Crystal & Space group & Method & Electronic heat capacity coefficient γ [mJ/(mol K²)] \\
\hline
ordered FeSn0.5Si0.5 & Immm & PBEsol+DMFT & 3.488 \\